amorphous tin indium silicon oxide (Sn$_{0.38}$In$_{0.35}$Si$_{0.27}$O$_{1.825}$) was studied in r2SCAN+rVV10 (remark: a learned potential made the glass; this method failed its lab check; its conductivities tend to be low), where its thermal conductivity (Allen-Feldman, 600 K) equals 0.761 W/m-K. Within r2SCAN+rVV10, a-Hf-Ta-Al-O (cation ratio Hf:Ta:Al = 77:17:6) (remark: a learned potential made the glass; this method failed its lab check; its conductivities tend to be low) is found to have a thermal conductivity (Allen-Feldman, 600 K) of 0.984 W/m-K. a-Zn-Mg-Ga-O (cation ratio Zn:Mg:Ga = 80:11:9) was studied in r2SCAN+rVV10 (remark: a learned potential made the glass; this method failed its lab check; its conductivities tend to be low), where its thermal conductivity (Allen-Feldman, 600 K) equals 0.862 W/m-K. Within r2SCAN+rVV10, amorphous Ge19Se81 (remark: a learned potential made the glass; this method failed its lab check; its conductivities tend to be low) is found to have a thermal conductivity (Allen-Feldman, 100 K) of 0.117 W/m-K, a thermal conductivity (Allen-Feldman, 150 K) of 0.123 W/m-K, a thermal conductivity (Allen-Feldman, 200 K) of 0.127 W/m-K, a thermal conductivity (Allen-Feldman, 250 K) of 0.128 W/m-K, a thermal conductivity (Allen-Feldman, 400 K) of 0.130 W/m-K and a thermal conductivity (Allen-Feldman, 500 K) of 0.131 W/m-K. Within r2SCAN+rVV10, amorphous aluminum hafnium lanthanum oxide (Al$_{0.38}$Hf$_{0.36}$La$_{0.26}$O$_{1.68}$) (remark: a learned potential made the glass; this method failed its lab check; its conductivities tend to be low) is found to have a thermal conductivity (Allen-Feldman, 100 K) of 0.363 W/m-K, a thermal conductivity (Allen-Feldman, 150 K) of 0.509 W/m-K, a thermal conductivity (Allen-Feldman, 200 K) of 0.619 W/m-K, a thermal conductivity (Allen-Feldman, 250 K) of 0.700 W/m-K, a thermal conductivity (Allen-Feldman, 400 K) of 0.832 W/m-K and a thermal conductivity (Allen-Feldman, 500 K) of 0.874 W/m-K. Within r2SCAN+rVV10, amorphous Al60Hf31Ta9 oxide (remark: a learned potential made the glass; this method failed its lab check; its conductivities tend to be low) is found to have a thermal conductivity (Allen-Feldman, 600 K) of 1.13 W/m-K. Within r2SCAN+rVV10, amorphous titanium niobium silicon oxide (Ti$_{0.51}$Nb$_{0.39}$Si$_{0.1}$O$_{2.195}$) (remark: a learned potential made the glass; this method failed its lab check; its conductivities tend to be low) is found to have a thermal conductivity (Allen-Feldman, 600 K) of 1.12 W/m-K. Within r2SCAN+rVV10, amorphous bismuth silicon niobium oxide (Bi$_{0.69}$Si$_{0.16}$Nb$_{0.15}$O$_{1.73}$) (remark: a learned potential made the glass; this method failed its lab check; its conductivities tend to be low) is found to have a thermal conductivity (Allen-Feldman, 100 K) of 0.283 W/m-K, a thermal conductivity (Allen-Feldman, 150 K) of 0.370 W/m-K, a thermal conductivity (Allen-Feldman, 200 K) of 0.433 W/m-K, a thermal conductivity (Allen-Feldman, 250 K) of 0.476 W/m-K, a thermal conductivity (Allen-Feldman, 400 K) of 0.544 W/m-K and a thermal conductivity (Allen-Feldman, 500 K) of 0.565 W/m-K. Within r2SCAN+rVV10, a-Se-Ge-Sb (20 at.% Ge and 12 at.% Sb, balance Se) (remark: a learned potential made the glass; this method failed its lab check; its conductivities tend to be low) is found to have a thermal conductivity (Allen-Feldman, 600 K) of 0.142 W/m-K. amorphous hafnium niobium tungsten zirconium oxide (Hf$_{0.31}$Nb$_{0.25}$W$_{0.23}$Zr$_{0.21}$O$_{2.355}$) was studied in r2SCAN+rVV10 (remark: a learned potential made the glass; the cells have voids; this method failed its lab check; its conductivities tend to be low), where its thermal conductivity (Allen-Feldman, 100 K) equals 0.329 W/m-K, its thermal conductivity (Allen-Feldman, 150 K) equals 0.445 W/m-K, its thermal conductivity (Allen-Feldman, 200 K) equals 0.532 W/m-K, its thermal conductivity (Allen-Feldman, 250 K) equals 0.597 W/m-K, its thermal conductivity (Allen-Feldman, 400 K) equals 0.710 W/m-K and its thermal conductivity (Allen-Feldman, 500 K) equals 0.748 W/m-K. a-Se-As-Si-Ge (29 at.% As, 22 at.% Si and 19 at.% Ge, balance Se) was studied in r2SCAN+rVV10 (remark: a learned potential made the glass; this method failed its lab check; its conductivities tend to be low), where its thermal conductivity (Allen-Feldman, 600 K) equals 0.209 W/m-K. Within r2SCAN+rVV10, a-Al$_{23.5}$La$_{9.8}$Mg$_{9.4}$O$_{53.3}$N$_{4}$ (remark: a learned potential made the glass; this method failed its lab check; its conductivities tend to be low) is found to have a thermal conductivity (Allen-Feldman, 600 K) of 1.18 W/m-K. a-Si-K-O (cation ratio Si:K = 79:21) was studied in r2SCAN+rVV10 (remark: a learned potential made the glass; this method failed its lab check; its conductivities tend to be low), where its thermal conductivity (Allen-Feldman, 100 K) equals 0.409 W/m-K, its thermal conductivity (Allen-Feldman, 150 K) equals 0.556 W/m-K, its thermal conductivity (Allen-Feldman, 200 K) equals 0.659 W/m-K, its thermal conductivity (Allen-Feldman, 250 K) equals 0.733 W/m-K, its thermal conductivity (Allen-Feldman, 400 K) equals 0.867 W/m-K and its thermal conductivity (Allen-Feldman, 500 K) equals 0.916 W/m-K. Within r2SCAN+rVV10, a-Al-Si-O (cation ratio Al:Si = 82:18) (remark: a learned potential made the glass; this method failed its lab check; its conductivities tend to be low) is found to have a thermal conductivity (Allen-Feldman, 100 K) of 0.532 W/m-K, a thermal conductivity (Allen-Feldman, 150 K) of 0.839 W/m-K, a thermal conductivity (Allen-Feldman, 200 K) of 1.08 W/m-K, a thermal conductivity (Allen-Feldman, 250 K) of 1.25 W/m-K, a thermal conductivity (Allen-Feldman, 400 K) of 1.55 W/m-K and a thermal conductivity (Allen-Feldman, 500 K) of 1.65 W/m-K. Within r2SCAN+rVV10, amorphous silicon tantalum oxide (Si$_{0.5}$Ta$_{0.5}$O$_{2.25}$) (remark: a learned potential made the glass; this method failed its lab check; its conductivities tend to be low) is found to have a thermal conductivity (Allen-Feldman, 600 K) of 0.735 W/m-K. a-Al-Ti-O (cation ratio Al:Ti = 87:13) was studied in r2SCAN+rVV10 (remark: a learned potential made the glass; this method failed its lab check; its conductivities tend to be low), where its thermal conductivity (Allen-Feldman, 100 K) equals 0.560 W/m-K, its thermal conductivity (Allen-Feldman, 150 K) equals 0.891 W/m-K, its thermal conductivity (Allen-Feldman, 200 K) equals 1.15 W/m-K, its thermal conductivity (Allen-Feldman, 250 K) equals 1.34 W/m-K, its thermal conductivity (Allen-Feldman, 400 K) equals 1.66 W/m-K and its thermal conductivity (Allen-Feldman, 500 K) equals 1.76 W/m-K. a-Si-Mg-Al-O (cation ratio Si:Mg:Al = 79:13:8) was studied in r2SCAN+rVV10 (remark: a learned potential made the glass; this method failed its lab check; its conductivities tend to be low), where its thermal conductivity (Allen-Feldman, 100 K) equals 0.480 W/m-K, its thermal conductivity (Allen-Feldman, 150 K) equals 0.679 W/m-K, its thermal conductivity (Allen-Feldman, 200 K) equals 0.818 W/m-K, its thermal conductivity (Allen-Feldman, 250 K) equals 0.917 W/m-K, its thermal conductivity (Allen-Feldman, 400 K) equals 1.09 W/m-K and its thermal conductivity (Allen-Feldman, 500 K) equals 1.16 W/m-K. amorphous lanthanum tantalum aluminum oxide (La$_{0.44}$Ta$_{0.31}$Al$_{0.25}$O$_{1.81}$) was studied in r2SCAN+rVV10 (remark: a learned potential made the glass; this method failed its lab check; its conductivities tend to be low), where its thermal conductivity (Allen-Feldman, 100 K) equals 0.364 W/m-K, its thermal conductivity (Allen-Feldman, 150 K) equals 0.492 W/m-K, its thermal conductivity (Allen-Feldman, 200 K) equals 0.587 W/m-K, its thermal conductivity (Allen-Feldman, 250 K) equals 0.654 W/m-K, its thermal conductivity (Allen-Feldman, 400 K) equals 0.765 W/m-K and its thermal conductivity (Allen-Feldman, 500 K) equals 0.800 W/m-K. Within r2SCAN+rVV10, amorphous zinc hafnium silicon oxide (Zn$_{0.69}$Hf$_{0.26}$Si$_{0.05}$O$_{1.31}$) (remark: a learned potential made the glass; this method failed its lab check; its conductivities tend to be low) is found to have a thermal conductivity (Allen-Feldman, 600 K) of 0.829 W/m-K. amorphous Si63Ca37 oxynitride with 48% N was studied in r2SCAN+rVV10 (remark: a learned potential made the glass; this method failed its lab check; its conductivities tend to be low), where its thermal conductivity (Allen-Feldman, 600 K) equals 1.10 W/m-K. Within r2SCAN+rVV10, a-Te-Sn-Sb (13 at.% Sn and 8 at.% Sb, balance Te) (remark: a learned potential made the glass; this method failed its lab check; its conductivities tend to be low) is found to have a thermal conductivity (Allen-Feldman, 100 K) of 0.154 W/m-K, a thermal conductivity (Allen-Feldman, 150 K) of 0.159 W/m-K, a thermal conductivity (Allen-Feldman, 200 K) of 0.161 W/m-K, a thermal conductivity (Allen-Feldman, 250 K) of 0.162 W/m-K, a thermal conductivity (Allen-Feldman, 400 K) of 0.163 W/m-K and a thermal conductivity (Allen-Feldman, 500 K) of 0.163 W/m-K. amorphous hafnium titanium strontium oxide (Hf$_{0.75}$Ti$_{0.16}$Sr$_{0.09}$O$_{1.91}$) was studied in r2SCAN+rVV10 (remark: a learned potential made the glass; this method failed its lab check; its conductivities tend to be low), where its thermal conductivity (Allen-Feldman, 600 K) equals 0.955 W/m-K. a-Se-Te-Ge (34 at.% Te and 18 at.% Ge, balance Se) was studied in r2SCAN+rVV10 (remark: a learned potential made the glass; this method failed its lab check; its conductivities tend to be low), where its thermal conductivity (Allen-Feldman, 100 K) equals 0.115 W/m-K, its thermal conductivity (Allen-Feldman, 150 K) equals 0.119 W/m-K, its thermal conductivity (Allen-Feldman, 200 K) equals 0.121 W/m-K, its thermal conductivity (Allen-Feldman, 250 K) equals 0.122 W/m-K, its thermal conductivity (Allen-Feldman, 400 K) equals 0.124 W/m-K and its thermal conductivity (Allen-Feldman, 500 K) equals 0.124 W/m-K.